{"formula": "DyCu2Ge2", "sg": "I4/mmm", "case": "(001) surface, ending in half a plane of Dy over Ge", "xc": "r²SCAN", "γ_surf [J/m2]": 1.54}
{"formula": "AlHgCsTe₃ (111̄)", "sg": "No. 15", "xc": "r²SCAN", "γ_surf [J/m2]": 0.20}